Calculated properties

## hexagonal VP(10-10)/cubic SrS(100)
r2SCAN+rVV10 with HSE06 band edges results
remark: this method failed a lab check: a barrier's change between two metals on one substrate
φBn: 2.26 eV
φBp: 1.15 eV

## (CH3NH3)2NaRuBr6 in C2/m
r2SCAN+rVV10 results
energy above hull (E_hull): 47 meV atom⁻¹
cohesive energy Ec: 3.43 eV/atom
calculated density: 3.34 g/cm^3

## ThCrS3(100) surface in Pnma, 14.2 Å thick layer
HSE06 results
remark: not the ground state; doubtful
valence band maximum below the vacuum level: 4.58 eV

## ScAlN2 in P-4m2, under 2 GPa pressure
r2SCANh results
theoretical band gap Eg: 3.21 eV

## BiIn2RuO8 in Cmmm
r2SCAN shifted to the HSE06 gap results
theoretical absorption onset energy minus bandgap: 0.32 eV
direct-transition absorption onset at α = 10 × 10⁴ cm⁻¹: 2.48 eV
direct contribution to the absorption coefficient at 589 nm: 2.5 per μm
ideal solar conversion efficiency of a 0.5 micron thick PV cell without phonon-assisted absorption: 22.0 %

## SiC in P-6m2, uniaxial [0001] strain of -1%
HSE12 results
theoretical band gap Eg: 2.82 eV
experimental value: unstrained SiC (α (wurtzite), P63mc): band gap 3.3 eV (indirect)

## Zr3Sn2Se8 in C2/m, Sn_Zr, Wyckoff site 2a, (x, y, z) = (0, 0, 0), atomic chemical potentials minimizing the defect formation energy
r2SCAN+rVV10 with HSE06 band edges results
remark: further charges may be stable
defect formation energy of the 0 charge state for EF at the valence band edge: 0.30 eV
defect formation energy of the -1 charge state for EF at the valence band edge: 0.95 eV
defect formation energy of the -2 charge state for EF at the valence band edge: 1.52 eV

## DyNiGe in Pnma
r2SCAN results
mean atoms-in-molecules (AIM) basin volume for Dy: 16.0 Å3
mean atoms-in-molecules (AIM) basin volume for Ni: 16.0 Å3
mean atoms-in-molecules (AIM) basin volume for Ge: 20.4 Å3

## CuInZrSe3 in Cmcm
r2SCAN shifted to the HSE06 gap results
a-axis refractive index at 589 nm: 4.47
real part of the refractive index for E ∥ b at 589 nm: 3.81
refractive index along the c axis at 589 nm: 4.88

## Ba2WO3F4 in Cc, N on O's site, site 4a at 0.37 0.06 0.79
r2SCAN with HSE06 band edges results
remark: further charges may be stable
zero-phonon line (ZPL) for electron capture at q = 0: 3.09 eV
relaxation energy for electron capture in charge state 0: 1.33 eV
mean phonon energy of the q → q − 1 electron-capture transition with q = 0: 55 meV
lower bound on the Huang–Rhys factor S for electron capture in charge state 0: 24.4
free-to-bound emission peak (radiative electron capture, initial q = 0): 1.75 eV

## Fe3B7O14 in Cc, 600 K
r2SCAN+U results
frequency at 50% cumulative lattice thermal conductivity for 100 nm grains: 92 cm-1
frequency at 90% cumulative lattice thermal conductivity for 100 nm grains: 324 cm-1

## BaNi2Ge2 in I4/mmm
r2SCAN results
L* value: 71
color coordinate a*: 9
CIE 1976 b* coordinate: 6
chroma C*: 11

## a-Sn24Mg9.1Si3.3O63.6
r2SCAN+rVV10 results
remark: a learned potential made the glass
specific heat capacity in the harmonic approximation at 100 K: 0.171 J/(g K)
specific heat capacity in the harmonic approximation at 150 K: 0.265 J/(g K)
specific heat capacity in the harmonic approximation at 200 K: 0.340 J/(g K)
specific heat capacity in the harmonic approximation at 250 K: 0.396 J/(g K)
specific heat capacity in the harmonic approximation at 300 K: 0.438 J/(g K)
specific heat capacity in the harmonic approximation at 400 K: 0.493 J/(g K)

## VRh3Al2 in P4/mmm
r2SCAN results
remark: metallic, and in good metals electrons carry most of the heat
Pugh's ductility index (B/G): 1.93
longitudinal sound velocity: 6.51 km s⁻¹
shear wave velocity: 3.61 km s⁻¹
average speed of sound: 4.02 km s⁻¹
θD: 504 K
minimum phonon thermal conductivity: 1.4 W/m-K

## Li4SnS4 in Pnma
r2SCAN results
E_form: -1.21 eV/atom

## Y6CSe3S2 in C2/m
r2SCAN results
wavelength of the dip in reflectivity: 520 nm
reflectance at the dip: 14 %

## cubic HfN(100)/tetragonal SnF4(001) interface
r2SCAN+rVV10 results
remark: this method failed a lab check: work of separation
work of separation W_sep: 2.72 J/m2

## Cs2Se4S in P-1
r2SCAN+rVV10 results
splitting of the top two valence bands: 0.16 eV

## CsBa2CoO4 in Cmcm
r2SCAN+U shifted to the HSE06 gap results
direct-transition absorption onset at α = 1 × 10⁴ cm⁻¹: 3.17 eV
theoretical absorption onset energy minus bandgap: 0.24 eV
direct-transition absorption onset at α = 10 × 10⁴ cm⁻¹: 3.89 eV
direct contribution to the absorption coefficient at 589 nm: 0.00 per μm
ideal solar conversion efficiency of a 0.5 micron thick PV cell without phonon-assisted absorption: 3.4 %

## LiScAuAl in F-43m
PBEsol results
lowest ω_opt(Γ) (< 0 if imaginary): 176.5 cm-1
mean clamped-ion dielectric constant: 19.61
static refractive index n(0) averaged over directions: 4.428
refractive index difference ne − no: 0.000

## YAlCl6 in C2
PET-OMAD-S+D3(BJ) (machine-learned potential) results
cell volume per atom: 24.6 Å³/atom

## La7Te8 in Cmcm
r2SCAN+rVV10 results
E_form: -1.83 eV/atom

## Sc2AsSe in R-3m
LDA results
cell volume per atom: 19.3 Å³/atom

## Na2MgZrSe4 in P2/m
r2SCAN results
effective mass of electrons: 0.59 mₑ